First-principles data

LaAuAl₄Si₂ (space group R3̄m) by r2SCAN → formation energy -0.48 eV per atom
AlN (space group F-43m), +1.5% uniaxial strain along [001] by r2SCAN → strain energy per atom 1.424 meV/atom, tension-positive uniaxial stress 3.115 GPa